Simulation summary

r2SCAN+rVV10 with HSE06 band edges predicts that Fe on W's site in 2H-WS2 [P63/mmc] has a (0/+1) CTL above the VBM of 0.21 eV, a (0/+1) CTL below the CBM of 1.37 eV, a (−1/0) CTL above the VBM of 0.56 eV, a (−1/0) CTL below the CBM of 1.01 eV, a (−2/−1) CTL above the VBM of 1.34 eV and a (−2/−1) CTL below the CBM of 0.23 eV. DFT-HSE06 gives H at an interstitial site in rhombohedral AgInS2 [R-3m, #166] a (0/+1) CTL above the VBM of 0.90 eV and a (0/+1) CTL below the CBM of 0.01 eV. r2SCAN with HSE06 band edges gives a Mg monovacancy in tetragonal Mg5SeS4 [I4/mmm, #139] (2a (0, 0, 0)) a (−2/−1) CTL above the VBM of 1.10 eV and a (−2/−1) CTL below the CBM of 2.41 eV. r2SCAN with HSE06 band edges gives Cd on the Ag site in tetragonal AgCuCdSiS4 [I-4, #82] a (0/+1) CTL above the VBM of 2.08 eV and a (0/+1) CTL below the CBM of 0.03 eV. DFT-r2SCAN gives a pair made of substitutional N on the O site and substitutional Ti on the Hf site in monoclinic HfO2 [P21/c, #14] (remark: the host may rearrange around N_O–Ti_Hf(+5)) a (+3/+5) CTL above the VBM of 0.11 eV. DFT-HSE06 gives substitutional Co on the Mg site in tetragonal Mg2CdZn2Te5 [I-4m2, #119] a (−1/0) CTL above the VBM of 1.86 eV and a (−1/0) CTL below the CBM of 0.47 eV. DFT-HSE06 gives Hf on the Ba site in rhombohedral BaHf(BO3)2 [R-3c, #167] a (+1/+2) CTL above the VBM of 4.15 eV, a (+1/+2) CTL below the CBM of 2.44 eV, a (0/+1) CTL above the VBM of 4.68 eV, a (0/+1) CTL below the CBM of 1.91 eV, a (−1/0) CTL above the VBM of 5.27 eV and a (−1/0) CTL below the CBM of 1.33 eV. DFT-HSE06 gives substitutional Ge on the Si site in a-SiO2 (⟨…⟩ over sites) (remark: this method failed its lab check; a learned potential made the glass; HSE06 spreads holes too much in silica; often metastable) a (0/+1) CTL above the VBM of -0.26 eV and a (0/+1) CTL below the CBM of 7.75 eV. DFT-HSE06 gives H at an interstitial site in antiperovskite Ca3BiN [Pm-3m, #221] a (0/+1) CTL above the VBM of 1.05 eV and a (0/+1) CTL below the CBM of 0.00 eV. DFT-HSE06 gives substitutional Mn on the Zn site in monoclinic RbZn4(BO3)3 [P2/c, #13] (at (x, y, z) = (0.21, 0.33, 0.56), Wyckoff 4g) (remark: further charges may be stable) a (+1/+2) CTL above the VBM of 0.20 eV, a (+1/+2) CTL below the CBM of 4.56 eV, a (0/+1) CTL above the VBM of 1.25 eV and a (0/+1) CTL below the CBM of 3.52 eV. r2SCAN with HSE06 band edges gives substitutional Si on the Ga site in wolframite-type GaTaO4 [P2/c, #13] a (0/+1) CTL above the VBM of 4.49 eV and a (0/+1) CTL below the CBM of 0.65 eV. r2SCAN with HSE06 band edges predicts that substitutional Fe on the Ta site in monoclinic SrGaTaO5 [C2/c, #15] has a (0/+1) CTL above the VBM of 0.92 eV, a (0/+1) CTL below the CBM of 4.31 eV, a (−1/0) CTL above the VBM of 2.15 eV, a (−1/0) CTL below the CBM of 3.07 eV, a (−2/−1) CTL above the VBM of 2.44 eV and a (−2/−1) CTL below the CBM of 2.79 eV. DFT-HSE06 predicts that substitutional Cl on the O site in dehydroxylated pyrophyllite (Al2Si4O11) [P-1, #2] (1a (0, 0, 0)) has a (−1/+1) CTL above the VBM of 4.46 eV and a (−1/+1) CTL below the CBM of 1.65 eV. r2SCAN with HSE06 band edges predicts that substitutional Ni on the Zr site in K2NiF4-type Ba2ZrO4 (remark: further charges may be stable) has a (−1/0) CTL above the VBM of 1.60 eV, a (−1/0) CTL below the CBM of 3.00 eV, a (−2/−1) CTL above the VBM of 2.16 eV and a (−2/−1) CTL below the CBM of 2.44 eV. r2SCAN+rVV10 with HSE06 band edges predicts that Bi on the In site in monoclinic BiInTeS2 [P21/m, #11] (remark: further charges may be stable) has a (0/+2) CTL above the VBM of 0.64 eV and a (0/+2) CTL below the CBM of 0.97 eV. r2SCAN with HSE06 band edges gives Se vacancy in BaSrZn2O2Se2 [P3m1] (site 1a at 0 0 0.7) a (0/+2) CTL above the VBM of 1.79 eV, a (0/+2) CTL below the CBM of 1.34 eV, a (−1/0) CTL above the VBM of 2.98 eV and a (−1/0) CTL below the CBM of 0.16 eV. DFT-HSE06 gives an Al monovacancy in rhombohedral In3AlO6 [R-3, #148] (3a (0, 0, 0)) (remark: further charges may be stable) a (+1/+2) CTL above the VBM of 0.32 eV, a (+1/+2) CTL below the CBM of 3.02 eV, a (0/+1) CTL above the VBM of 1.39 eV, a (0/+1) CTL below the CBM of 1.95 eV, a (−3/0) CTL above the VBM of 1.80 eV and a (−3/0) CTL below the CBM of 1.53 eV. r2SCAN with HSE06 band edges predicts that Se on the Zn site in cubic Zn4Se3S [P-43m, #215] (remark: further charges may be stable) has a (+1/+2) CTL above the VBM of 0.21 eV, a (+1/+2) CTL below the CBM of 2.37 eV, a (0/+1) CTL above the VBM of 0.59 eV, a (0/+1) CTL below the CBM of 1.99 eV, a (−2/0) CTL above the VBM of 1.94 eV and a (−2/0) CTL below the CBM of 0.64 eV. DD-RSH-CAM predicts that interstitial N in trigonal Hf2(CN2)N2 [P-3m1, #164] (remark: further charges may be stable) has a (+2/+3) CTL above the VBM of 0.98 eV, a (+2/+3) CTL below the CBM of 3.01 eV, a (+1/+2) CTL above the VBM of 0.99 eV, a (+1/+2) CTL below the CBM of 3.00 eV, a (0/+1) CTL above the VBM of 1.49 eV and a (0/+1) CTL below the CBM of 2.49 eV. DFT-HSE06 predicts that an Y monovacancy in monoclinic YP5O14 [C2/c, #15] (on the 4e position, fractional coordinates 0, 0.47, 0.25) (remark: further charges may be stable) has a (−3/−2) CTL above the VBM of 3.07 eV and a (−3/−2) CTL below the CBM of 4.42 eV. DFT-HSE06 predicts that Hg on Ag's site in Ag2HgSiS4 [Pmn21] has a (0/+1) CTL above the VBM of 1.64 eV and a (0/+1) CTL below the CBM of 0.02 eV. r2SCAN+rVV10 with HSE06 band edges gives substitutional Al on the Te site in rhombohedral TeSe2 [R-3m, #166] (remark: further charges may be stable) a (−1/0) CTL above the VBM of 0.00 eV and a (−1/0) CTL below the CBM of 0.41 eV. DFT-r2SCAN gives substitutional H on the O site in a-Ta2O5 (⟨…⟩ over sites) (remark: the same calculation in HSE06 failed its lab check; a learned potential made the glass) a (0/+1) CTL above the VBM of 3.59 eV, a (−1/0) CTL above the VBM of 3.65 eV and a (−1/+1) CTL above the VBM of 3.62 eV. r2SCAN+rVV10 with HSE06 band edges gives substitutional O on the Sb site in tetragonal GaAlSb2 [I-42d, #122] (remark: further charges may be stable) a (−1/+1) CTL above the VBM of 0.49 eV, a (−1/+1) CTL below the CBM of 0.93 eV, a (−2/−1) CTL above the VBM of 1.08 eV, a (−2/−1) CTL below the CBM of 0.33 eV, a (−3/−2) CTL above the VBM of 1.33 eV and a (−3/−2) CTL below the CBM of 0.09 eV.